| Formula | Symmetry | Method | Conventional cell volume [Å³] | Number of atoms in the cell |
|---|---|---|---|---|
| tetragonal BGaP2 | P-4m2, no. 115 | PET-OMAD-S (machine-learned potential) | 61.65 | 4 |